Pd6Au5Te [Immm] by r2SCAN -> average partial charge on palladium by Bader partitioning 0.03 e, average partial charge on gold by Bader partitioning -0.13 e, average partial charge on tellurium by Bader partitioning 0.50 e
MgRh4Si6 [I-42m] by r2SCAN -> plasma energy 3.18 eV, rms electron group velocity at EF 7.47 ×10⁵ m/s, ρ0λ product 37.0 ×10⁻¹⁶ Ω m², minimum unscreened plasma frequency 1.81 eV, plasma frequency along the direction where it is highest 3.67 eV, ρ × λ (best axis) 27.7 ×10⁻¹⁶ Ω m²
Fe2O3 [Ia-3], neutral O vacancy, O-rich by r2SCAN+U -> ΔM_net 0.0 μ_B
VCo2Pt6 [C2/m] by r2SCAN -> V/N 14.2 Å^3/atom
Ag2CdSiTe4 [I-42m] by Boltzmann equation in r2SCAN+rVV10 -> relative coherence contribution to the lattice thermal conductivity at 300 K (BTE, r2SCAN) 13.47 %, κL anisotropy (max/min) at 300 K from the r²SCAN phonon BTE 1.28, lattice thermal conductivity along the least conductive direction at 300 K (BTE, r2SCAN) 0.63 W/mK, mean fractional phonon linewidth at T = 300 K from r²SCAN Boltzmann transport calculations 5.38 %, isotropic average of the lattice thermal conductivity tensor at 300 K (Boltzmann transport, r2SCAN meta-GGA) 0.75 W/mK
Hf2SnS2Se4 [P3m1], -2% [11-20] uniaxial strain by HSE06+D3(BJ) (remark: without LO-TO splitting) -> ω_max(Γ) 351 cm⁻¹
NaTlHgS2 [C2/m] by r2SCAN+rVV10 -> VB1–VB2 splitting 0.33 eV
Cd6HgSe7 [R3m], Zn dopant on a Cd site (site 4 of 6), substitution level 1/18 by HSE06 -> substitution energy -0.12 eV
a-ITZO (Sn:In:Zn = 57:35:8) by r2SCAN+rVV10 (remark: a learned potential made the glass) -> specific mass 6.61 g/cc
Fe2B2O5 [P-1] by PBEsol+DMFT at 600 K with no U on the anions, paramagnetic, at long wavelengths -> long-wavelength refractive index from DMFT 1.79
HfTiCoRh [F-43m] by r2SCAN (remark: metallic, and in good metals electrons carry most of the heat) -> Pugh's ductility index (B/G) 2.56, longitudinal sound velocity vL 5.03 km/s, vt 2.55 km/s, Debye-averaged speed of sound 2.86 km/s, Debye temp. 341 K, minimum lattice thermal conductivity 0.91 W/mK
La6RhIr2Pd [R3] by r2SCAN -> total DOS at the Fermi energy calculated with SOC 0.67 per eV per atom
Li2MnOF3 [P4_1] by r2SCAN+U -> E_form -2.79 eV per atom
CsNbO3 [R3m] by r2SCAN -> me* 1.61 m₀
Lu6Si4O17 [P2/c] by r2SCAN -> ε(0) 9.7
Tl2P2S6 [Immm], holes by r2SCAN+SOC -> thermopower at 300 K for a doping level of 1e+18 cm⁻³ 665 μV K⁻¹, thermopower at 300 K for a doping level of 1e+19 cm⁻³ 467 μV K⁻¹, thermopower at 300 K for a doping level of 1e+20 cm⁻³ 270 μV K⁻¹, thermopower at 300 K for a doping level of 1e+21 cm⁻³ 99 μV K⁻¹